DFT (PBEsol) predicts that MgAlSiN₃ (Cc) has a calculated minimum vertical gap between the valence and conduction bands of 4.29 eV.

DFT (PBE) gives LiCaBi (P6̄2m) a calculated minimum vertical gap between the valence and conduction bands of 0.63 eV.

HSE06 hybrid DFT gives Tl2MgSnSe4 (I-42m) a calculated minimum vertical gap between the valence and conduction bands of 1.07 eV.

r2SCAN+rVV10 predicts that SrLu₂PtO₅ (P42₁2) has a calculated minimum vertical gap between the valence and conduction bands of 3.27 eV.

r2SCAN+rVV10 gives Ba₂EuBiO₆ (R3̄) a calculated minimum vertical gap between the valence and conduction bands of 0.42 eV.

HSE06 hybrid DFT predicts that LiSc(CO₃)₂ (R3̄) has a calculated minimum vertical gap between the valence and conduction bands of 6.20 eV, a ρ of 2.86 g/cm³ and an energy relative to the most stable decomposition products of -60 meV atom⁻¹.

HSE06+D3 predicts that LiCuSe (P6₃/mmc) has a calculated minimum vertical gap between the valence and conduction bands of 1.48 eV, a ρ of 5.48 g/cm³ and an energy relative to the most stable decomposition products of 77 meV atom⁻¹.

HSE06 hybrid DFT predicts that Au₂HgAs₂ (Cmcm) has a calculated minimum vertical gap between the valence and conduction bands of 0.48 eV.